First-principles data

When GaRhZr4 (space group P4/mcc, no. 124) is calculated with r2SCAN, the total spin moment per formula unit is 0.00 μB. We ran LDA on FeO2Pb (space group P4/mmm, no. 123) (remark: another spin order may be lower) and found that its net magnetisation per formula unit is 3.87 μ_B. When Co3ORh (space group Pm-3m, no. 221) is calculated with PBEsol (remark: another spin order may be lower), the net moment is 5.61 μB/formula unit. When O12TiV4 (space group R-3, no. 148) is calculated with r2SCAN, the magnetic moment is 0.00 μB/formula unit.